Simulation summary

Within HSE, the Li(Al)-Li(Al) complex in wurtzite AlN in No. 186 (remark: Li_Al–Li_Al can rearrange into a lower defect) is found to have a net spin moment (charge -2) of 2 μB and a net spin moment (charge -3) of 1 μB. The In(Ga)-Ca(Ga) complex in β-Ga₂O₃ was studied in HSE, where its net spin moment (charge +1) equals 2 μB, its net spin moment (charge 0) equals 1 μB and its net spin moment (charge -1) equals 0 μB. The Mg(Si)-B(Si) complex in alpha-quartz SiO₂ in No. 154 was studied in HSE, where its net spin moment (charge 0) equals 1 μB, its net spin moment (charge -1) equals 0 μB and its net spin moment (charge -2) equals 1 μB. Within HSE, the V(N)-V(Ga) complex in alpha-GaN (remark: a lower state of v_Ga–v_N(+2) may be missing) is found to have a net spin moment (charge +2) of 2 μB. The Mg(Ga)-Cd(Ga) complex in zincblende GaP in No. 216 was studied in HSE, where its net spin moment (charge 0) equals 0 μB, its net spin moment (charge -1) equals 1 μB and its net spin moment (charge -2) equals 0 μB. The Zn(Cu)-N(O) complex in cuprite (Cu₂O) was studied in HSE, where its net spin moment (charge 0) equals 0 μB. The V(Si)-Ti(Si) complex in 4H-SiC was studied in HSE (remark: Ti_Si–v_Si(-1) can rearrange into a lower defect; Ti_Si–v_Si can rearrange into a lower defect; another spin is within 0.1 eV), where its net spin moment (charge -1) equals 3 μB. Within HSE, C on As's site next to a vacancy of As in cubic BAs in F-43m (remark: C_As–v_As(-1) can rearrange into a lower defect) is found to have a net spin moment (charge -1) of 1 μB. The S(O)-Nb(Hf) complex in monoclinic HfO₂ in No. 14 was studied in HSE (remark: some electrons of Nb_Hf–S_O(-2) may be the host's own; a level of Nb_Hf–S_O may be missing), where its net spin moment (charge -2) equals 1 μB. Within HSE, the Si(Zn)-S(O) complex in zincite (ZnO) is found to have a net spin moment (charge +2) of 0 μB. Within HSE, V(O) in ceria (CeO₂) (remark: a lower state of v_O(+1) may be missing) is found to have a net spin moment (charge +1) of 1 μB. Ti on Hf's site next to Y on Hf's site in HfZrO4 in Pc (an ordered alloy) was studied in HSE, where its net spin moment (charge 0) equals 1 μB, its net spin moment (charge -1) equals 0 μB, its net spin moment (charge -2) equals 1 μB and its net spin moment (charge -3) equals 2 μB. Within HSE, the V(As)-O(As) complex in cubic GaAs (remark: the host may rearrange around O_As–v_As(0); O_As–v_As can rearrange into a lower defect) is found to have a net spin moment (charge 0) of 0 μB. B on Ge's site next to Ga on Si's site in zinc-blende SiGe in F-43m (an ordered alloy) was studied in HSE, where its net spin moment (charge -2) equals 0 μB. Within HSE, the V(C)-Be(C) complex in C in No. 227 (remark: Be_C–v_C(-3) may not be converged) is found to have a net spin moment (charge -3) of 1 μB. Within HSE, the Mo(In)-Hf(In) complex in c-In₂O₃ (remark: Hf_In–Mo_In(+4) may not be converged) is found to have a net spin moment (charge +4) of 0 μB. Se on P's site in zinc-blende InP in F-43m was studied in HSE, where its net spin moment (charge +1) equals 0 μB. Y vacancy in cubic Y2O3 in Ia-3 was studied in HSE (remark: the host may rearrange around v_Y(+2); a lower state of v_Y(+2) may be missing; another spin is within 0.1 eV), where its net spin moment (charge +2) equals 3 μB. The Cᵢ-Au(Si) complex in diamond cubic Si was studied in HSE (remark: Au_Si–C_i(+1) can rearrange into a lower defect; Au_Si–C_i can rearrange into a lower defect), where its net spin moment (charge +1) equals 2 μB. Within HSE, O on N's site next to P on Si's site in beta-Si3N4 in P63/m is found to have a net spin moment (charge +2) of 0 μB, a net spin moment (charge 0) of 0 μB and a net spin moment (charge -2) of 0 μB. Al on Zr's site next to N on O's site in monoclinic ZrO2 in P21/c was studied in HSE (remark: the host may rearrange around Al_Zr–N_O(0)), where its net spin moment (charge 0) equals 0 μB. Within HSE, Al on Sn's site in rutile SnO2 in P42/mnm is found to have a net spin moment (charge +1) of 2 μB, a net spin moment (charge 0) of 1 μB and a net spin moment (charge -1) of 0 μB. C(As) in CuAu-I ordered InGaAs₂ (compositionally ordered alloy) was studied in HSE, where its net spin moment (charge -1) equals 0 μB. The Hᵢ-In(Zn) complex in zincblende ZnSe was studied in HSE, where its net spin moment (charge +2) equals 0 μB and its net spin moment (charge 0) equals 0 μB. Within HSE, the V(Se)-Nb(W) complex in 2H-WSe₂ is found to have a net spin moment (charge -1) of 0 μB. The O(N)-O(N) complex in sinoite (Si₂N₂O) was studied in HSE (remark: the host may rearrange around O_N–O_N(-1)), where its net spin moment (charge -1) equals 1 μB. Within HSE, the V(Mg)-N(O) complex in rocksalt MgO (remark: N_O–v_Mg can rearrange into a lower defect) is found to have a net spin moment (charge +1) of 2 μB, a net spin moment (charge -1) of 2 μB, a net spin moment (charge -2) of 1 μB and a net spin moment (charge -3) of 0 μB. The V(As)-V(Al) complex in zincblende AlAs in No. 216 was studied in HSE, where its net spin moment (charge +1) equals 1 μB, its net spin moment (charge 0) equals 0 μB and its net spin moment (charge -2) equals 0 μB. The Ge(La)-Ge(La) complex in A-La₂O₃ was studied in HSE (remark: the host may rearrange around Ge_La–Ge_La(+3)), where its net spin moment (charge +3) equals 1 μB.